Calculated properties

- TiN(001) coating on In$_2$O$_3$(01−12) (corundum type): r2SCAN+rVV10 with HSE06 band edges n-type barrier height -0.78 eV
- Pd$_5$InSb (P4/mmm): BEEF-vdW average volume per atom 18.2 A^3/atom
- ScZrIr$_2$ (P4/mmm): HSE06 B$_0$ 182 GPa
- SrNi2Ge2 (I4/mmm): r2SCAN energy below which phonons contribute half of the electrical resistivity at 77 K 6.1 meV
- TiGeTe$_4$ (Cmc2$_1$): Boltzmann equation in r2SCAN+rVV10 relative coherence contribution to the lattice thermal conductivity at room temperature (BTE, r2SCAN) 2.00 %, κ$_L$ anisotropy (max/min) at room temperature from the r²SCAN phonon BTE 7.02, vdW-corrected r2SCAN phonon thermal conductivity κ$_{ph}$ in the direction of poorest heat conduction at room temperature 0.89 W m-1 K-1, average frequency-normalised phonon broadening at room temperature from r2SCAN including dispersion interactions 1.4 %, mean κ$_{lat}$ at room temperature obtained by solving the phonon Boltzmann equation with r2SCAN force constants 3.11 W m-1 K-1
- melt-quenched amorphous Zr$_{0.3333}$O$_{0.6667}$, interstitial C ($\mathrm{C_{i}}$): HSE06 (remark: this method failed its lab check; a learned potential made the glass) SD of the (+2/-4) level above E$_V$ over sites 0.21 eV
- cubic Ge(111) with a hexagonal Sc$_2$O$_2$S(0001) overlayer: r2SCAN+rVV10 work of separation W$_{sep}$ 0.653 J/m^2, shortest distance across the interface 2.02 Å, interface dipole barrier -1.28 eV
- Y$_2$ScIrIn$_3$Sn$_2$ (Amm2): PBEsol θ$_D$^el 286.0 K
- L-Mg$_2$NF(101) with an orthorhombic Bi$_2$S$_3$(100) overlayer: r2SCAN+rVV10 with HSE06 band edges band offset VBM(Bi$_2$S$_3$) − VBM(Mg$_2$NF) -1.23 eV, band offset CBM(Bi$_2$S$_3$) − CBM(Mg$_2$NF) -3.27 eV
- CsVN$_2$ (Fd-3m): SevenNet-0 (machine-learned potential) E$_f$ -0.80 eV per atom
- Ca$_6$Pt$_5$ (Immm): r2SCAN intraband plasma frequency 3.30 eV, Fermi-surface rms average of v$_F$ 5.96 ×10⁵ m/s, figure of merit ρ$_{0λ}$ 28.7 ×10⁻¹⁶ Ω m², min. plasma freq. 3.21 eV, largest principal plasma frequency 3.41 eV, best-axis ρλ 26.1 ×10⁻¹⁶ Ω m²
- ordered PbS$_{0.25}$Se$_{0.75}$ (Pmmm): PBEsol Hill shear modulus 30.26 GPa, E$_{Hill}$ 76.77 GPa, VRH Poisson's ratio 0.268, longitudinal wave velocity of the polycrystalline aggregate 3.411 km s⁻¹, polycrystalline shear wave velocity 1.919 km s⁻¹, θ$_D$^el 210.0 K